Simulation summary

Formula  Symmetry  Case  Theory  Remark  Result
PbMgF<sub>6</sub>  R-3  -  r²SCAN  -  mean Bader charge (Pb) 2.57 e; mean Bader charge (Mg) 1.80 e; mean Bader charge (F) -0.73 e
ZnIn<sub>2</sub>SnN<sub>4</sub>  Pmn2<sub>1</sub>  -  r²SCAN  -  density 6.71 g/cm³; energy above competing phases 6 meV/atom; cohesive energy 3.66 eV/atom
V<sub>2</sub>NiP<sub>3</sub>  C2/m  -  r²SCAN  -  plasma frequency 2.00 eV; rms Fermi velocity 2.17 ×10⁵ m/s; resistivity times mean free path 29.1 ×10⁻¹⁶ Ω m²; lowest plasma frequency 1.73 eV; highest plasma frequency 2.33 eV; resistivity times mean free path along best axis 22.1 ×10⁻¹⁶ Ω m²
LaScCo<sub>10</sub>  Pmmm  -  r²SCAN  -  states at the Fermi level 0.78 per eV per atom
Sr2PtInO6  Fm-3m  -  r²SCAN  -  net magnetic moment 0.1 μB/atom
Ag<sub>2</sub>SnCl<sub>6</sub>  R-3  ε<sub>biax</sub> = -3% in the (0001) plane  r²SCAN+D3(BJ)  -  lattice constant a 6.445 Å; lattice constant c 17.28 Å; density 4.386 g/cm³; mean distance to the nearest neighbour 2.474 Å; shortest distance from Cl to its first shell of neighbours 2.446 Å; strain normal to the (0001) plane 1.950 %
Be<sub>4</sub>Se<sub>3</sub>S  P-4m2  -  Slack's formula on r²SCAN+rVV10's elastic constants  -  lattice thermal conductivity at 300 K by Slack's formula 19.0 W/(m K)
Ti5TaIn2  I4/mmm  -  r²SCAN  -  mean Bader charge (Ti) 0.76 e; mean Bader charge (Ta) -1.68 e; mean Bader charge (In) -1.05 e
HfCo2Ag  P4/mmm  -  MS-B86bl  -  volume 14 Å³/atom
CoSi<sub>2</sub>/4H-SiC(000-1) interface  -  -  r²SCAN  -  interface energy 2.04 J/m²
Ba10Mo10O29  P4/m  double counting: following, bands: r2scan, kelvin: 600  r²SCAN+DMFT at 600 K, paramagnetic  -  paramagnet's gap by DMFT 0.0 eV; paramagnet's largest lasting local moment along one axis by DMFT 1.61 μB; largest instantaneous local moment along one axis by DMFT 2.27 μB
CsAuS  Cmcm  -  HSE06  -  calculated band gap 2.7 eV
Ga<sub>2</sub>GeSe  I-42d  -  r²SCAN  -  electronic permittivity 12.3; ionic permittivity 3.58; refractive index 3.51; birefringence 0.094; reflectance below the gap 0.310; electronic polarisability 17.9 Å³ per formula unit
AsP2O7  P1  -  r²SCAN  -  largest Pockels coefficient 10.3 pm/V; largest n3r 54.6 pm/V; largest n3r over the permittivity along the field 6.30 pm/V
Mg<sub>6</sub>InGa<sub>3</sub>  P2<sub>1</sub>/m  -  r²SCAN  -  electrons per atom (filled shells, In 5s) 1.5; band centre from the Fermi level (filled shells, In 5s) -5.51 eV; electrons per atom (filled shells, In 5p) 3.1; band centre from the Fermi level (filled shells, In 5p) -2.82 eV; electrons per atom (filled shells, Ga 4s) 1.6; band centre from the Fermi level (filled shells, Ga 4s) -6.01 eV
CaIrCu  Imma  -  r²SCAN  -  density 9.612 g/cm³; mean distance to the nearest neighbour 2.761 Å; lattice constant a 5.206 Å; lattice constant b 5.270 Å; lattice constant c 7.451 Å; mean distance from the Cu site to its 12 nearest neighbours 2.853 Å
RbTlCu<sub>2</sub>Cl<sub>4</sub>  I222  -  r²SCAN+rVV10  -  nearest neighbours (Cu–Cl) 2.12 Å; nearest neighbours (Tl–Cl) 3.17 Å; nearest neighbours (Rb–Cl) 3.22 Å
Cd<sub>2</sub>Zn<sub>3</sub>SSe<sub>4</sub>  R3m  -  r²SCAN  -  hole mass (harmonic mean over directions) 0.372 m_e
Sc2Zr  C2/m  -  r²SCAN  -  net magnetic moment 0.2 μB/atom
SrPdF5  C2/c  -  HSE06  -  calculated least direct gap 3.07 eV
Tl<sub>2</sub>PbPuCl<sub>8</sub>  P2/m  -  r²SCAN+rVV10  -  net magnetic moment 0.3 μB/atom
hexagonal perovskite Ba<sub>3</sub>MgSb<sub>2</sub>O<sub>9</sub>  -  wavelength: 213, thickness: 1200, diameter: 40, bias: 3, gap: HSE06, bands: semilocal, electron mobility: 200  HSE06, with r²SCAN's spin-orbit correction  with an input set by hand  calculated band gap in the photodiode 4.83 eV
LaBi<sub>2</sub>  Cmmm  -  r²SCAN+rVV10  -  formation energy -0.9 eV/atom
Pt<sub>2</sub>NiGe  Fmmm  -  optB88-vdW  doubtful: the average over energy may be far from the value at the Fermi level itself, and can even change the other way  density of states within about 0.2 eV of the Fermi level 0.378 states/eV per atom